First-principles data

We ran SevenNet-l3i5 (machine-learned potential) on trigonal Mg2Cu2S3Se (#156) and found that its cell volume V is 169.1 Å³ and its number of atoms in the cell is 8.
When ZrPd2Ga (Fm-3m) is calculated with DFT-LDA, the cell volume V is 251.5 Å³ and the number of atoms in the cell is 16.